Simulation summary

crystal; symmetry; system; theory; remark; result
B3AlAsSb3; R3m, #160; at the lattice parameters of B3AlPSb3; PET-OMAD-S (machine-learned potential); -; softest optical mode frequency at q = 0 (negative if unstable) 54.13 cm⁻¹
ZnMnO(AsO4); Pnma, #62; -; r2SCAN+U; -; "m*_DOS (electrons) 1.2 m_0; conduction band effective density of states Nc at room temperature 3.4e+19 per cm³; spacing of the two lowest conduction bands in the spin channel of the CBM 0.00 eV; opposite-spin CB edge relative to the overall CB minimum 1.23 eV; hole effective mass 1.4 m_0; hole density-of-states effective mass 0.82 m_0"
SrPt3Si; C2/m, #12; -; DFT (r2SCAN); -; "imaginary dielectric function ε2 (interband only) at 0.5 eV 60; imaginary dielectric function ε2 (interband only) at 0.75 eV 37; imaginary dielectric function ε2 (interband only) at 1 eV 31; imaginary dielectric function ε2 (interband only) at 1.25 eV 34; imaginary dielectric function ε2 (interband only) at 1.5 eV 29; imaginary dielectric function ε2 (interband only) at 2 eV 18"
TiIr6Al5; Immm; -; DFT (r2SCAN); -; "plasma energy ħω_p 3.30 eV; Fermi-surface rms average of vF 4.72 ×10⁵ m/s; resistivity–mean free path product (ρλ) 22.6 ×10⁻¹⁶ Ω m²; smallest principal plasma frequency 1.45 eV; maximum plasma frequency 5.25 eV; ρλ product along the best axis 9.02 ×10⁻¹⁶ Ω m²"
Sc2Mg2Ag2AuZn; P-4m2, #115; -; DFT (r2SCAN); -; calculated band-gap energy (incl. SOC) 0.00 eV
V5Ni4P4; I4/m, #87; -; DFT (r2SCAN); -; "mean V Bader volume 9.9 Å³; mean Ni Bader volume 10.4 Å³; mean P Bader volume 14.9 Å³"
Mg2NiNb2O8; C2/c, #15; -; r2SCAN+U; -; elastic constant C46 -0.1 GPa
Ba2ZnGeSi2; Fmmm, #69; -; DFT (r2SCAN); -; "volumetric mass density 4.93 g/cc; cohesive energy of the solid 3.66 eV/atom; density of states at the Fermi level 0.467 per eV per atom"
Zr4GeTe4; C2/m, #12; -; r2SCAN+rVV10; -; "plasma energy ħω_p 2.24 eV; Fermi-surface rms average of vF 3.54 ×10⁵ m/s; resistivity–mean free path product (ρλ) 37.4 ×10⁻¹⁶ Ω m²; smallest principal plasma frequency 1.20 eV; maximum plasma frequency 3.18 eV; ρλ product along the best axis 20.4 ×10⁻¹⁶ Ω m²"
half-Heusler TiIrAs; F-43m; (110) surface, 6.2 Å film; HISS+SOC; doubtful: it includes the strain energy of another functional's geometry; surface energy 2.06 J m⁻²
Ag2Ga2Te3Se; C2; Ga on Ag's site; r2SCAN+rVV10 with HSE06 band edges; further charges may be stable; "ZPL (h⁺ capture at q = +1) 0.70 eV; reorganisation energy λ for hole capture by a centre of charge +1 0.37 eV; average vibrational quantum for hole capture by a center of charge +1 15 meV; S (Huang–Rhys, lower bound) for h⁺ capture at q = +1 24.5; classical hole capture barrier from the configuration coordinate diagram (initial charge +1) 0.08 eV; emission peak energy for radiative hole capture in charge state +1 0.33 eV"
NaVMo2O8; C2/m, #12; -; r2SCAN+U; -; saturation magnetic polarisation Js 0.13 T